Calculated properties

Ag2BeGeS4 (I-4) / DFT (r2SCAN) / E above hull: 0.0 meV per atom / cohesive energy E_c: 3.69 eV/atom / D_calc: 4.47 g/cm^3
FeB-type TiSi (Pnma), (001)-oriented surface / DFT (r2SCAN) / workfunction: 3.95 eV
Hf3Co2Ru (P4/mmm) / DFT (r2SCAN) / C11: 317 GPa / C12: 95.1 GPa / C13: 97.1 GPa / C33: 305 GPa / C44: 81.9 GPa / C66: 77.6 GPa
Cs3PbIn3Br8 (R-3m) / r2SCAN+rVV10 / E above hull: 89 meV per atom / cohesive energy E_c: 2.95 eV/atom / D_calc: 4.12 g/cm^3 / formation energy per atom including spin-orbit coupling: -1.241 eV/atom